Computed values

compound  space group  functional  result
trigonal YAlTeO6  No. 163  r²SCAN shifted to the HSE06 gap  refractive index in the long-wavelength limit 1.82; clamped-ion dielectric permittivity ε(∞) 3.33; real refractive index (589 nm) 1.85; Δn(λ → ∞) 0.033; birefringence at 589 nm 0.035; Abbe number Vd 54
triclinic Sr5Ca3Mn5Ti3O24  No. 1  r²SCAN+U shifted to the HSE06 gap  refractive index in the long-wavelength limit 2.44; clamped-ion dielectric permittivity ε(∞) 5.94; real refractive index (589 nm) 2.69; Δn(λ → ∞) 0.029; birefringence at 589 nm 0.090; direct absorption edge (α = 1 μm⁻¹) 2.36 eV
monoclinic C5H4N2O5Pb  No. 14  r²SCAN+rVV10 shifted to the HSE06 gap  refractive index in the long-wavelength limit 1.83; clamped-ion dielectric permittivity ε(∞) 3.35; real refractive index (589 nm) 1.87; Δn(λ → ∞) 0.273; birefringence at 589 nm 0.298; Abbe number Vd 27
rhombohedral AgIrS2  No. 166  r²SCAN shifted to the HSE06 gap  refractive index in the long-wavelength limit 3.09; clamped-ion dielectric permittivity ε(∞) 9.53; real refractive index (589 nm) 3.74; Δn(λ → ∞) 0.020; birefringence at 589 nm 0.433; direct absorption edge (α = 1 μm⁻¹) 2.14 eV